Simulation summary

PuSBr (Pmmn) was studied in r2SCAN+rVV10, where its nearest neighbours (Pu–S) equals 2.79 Å and its nearest neighbours (Pu–Br) equals 2.89 Å.